* CdHgZn2Se4 in P3m1: r2SCAN unit-cell volume 206.9 Å³, number of formula units Z 1
* Pd2PtBi in Pmma: r2SCAN unit-cell volume (Z = 4) 279.4 Å³
* MgHf3Fe8 in R3m: PBEsol unit-cell volume (hexagonal axes, 36 atoms) 479.5 Å³
* TiSi5C6 in P3m1: PET-OMAD-S (machine-learned potential) unit-cell volume (12 atoms) 129.3 Å³
* K2GeClBr5 in I4mm: PET-OMat-S (machine-learned potential) unit-cell volume 588.0 Å³, number of atoms in the cell 18
* TaSiO4 in C2: r2SCAN unit-cell volume (Z = 12) 985.0 Å³
* AgGa2AsP4 in I-42m: HSE06+D3 unit-cell volume 319.4 Å³, number of atoms in the cell 16
* Ba10La2Cu3O6N6 in Immm: r2SCAN unit-cell volume (54 atoms) 1115 Å³, volume per atom 20.65 Å³
* orthorhombic ZnSiN2 in Pna21: r2SCAN+rVV10 unit-cell volume 163.5 Å³, number of formula units Z 4, volume per atom 10.22 Å³
* RbKPtI6 in F-43m: PBEsol unit-cell volume 1368 Å³, number of formula units Z 4, volume per atom 38.01 Å³
* Si6O in P-31m: LDA unit-cell volume 93.66 Å³, number of formula units Z 1
* LiZrON in P4/mmm: r2SCAN unit-cell volume 42.20 Å³, number of atoms in the cell 4, volume per atom 10.55 Å³